Simulation summary

Fe5Ag3PtNi (space group Pmm2, orthorhombic)
functional: PET-OMat-S (machine-learned potential)
cell volume V (Z = 1): 140.5 Å³

C6H3KN2O4 (space group Cc, monoclinic)
functional: r2SCAN+rVV10
cell volume V: 713.0 Å³
number of formula units Z: 4

CsRbWO4 (space group I-4, tetragonal)
functional: SCAN+rVV10
cell volume V (Z = 2): 420.6 Å³

Cu2CdTiS2Se2 (space group C2, monoclinic)
functional: r²SCAN
cell volume V: 345.8 Å³
number of atoms in the cell: 16

Sc6C (space group P-31m, trigonal)
functional: SOGGA
cell volume V (Z = 1): 149.5 Å³

La3Zn4Ga2 (space group C2/m, monoclinic)
functional: r²SCAN
cell volume V (Z = 2): 419.2 Å³
volume per atom: 23.29 Å³

PtNiSi2 (space group P4mm, tetragonal)
functional: AM05
cell volume V (4 atoms): 51.21 Å³

ZrNbFe4 (space group F-43m, cubic)
functional: r²SCAN
cell volume V (24 atoms): 343.0 Å³
volume per atom: 14.29 Å³